Computed values

crystal; space group; theory; maximum directional lattice thermal conductivity at room temperature from the Boltzmann transport equation with r2SCAN [W/m-K]
magnesium telluride; F4̄3m, No. 216; r2SCAN+rVV10; 15.29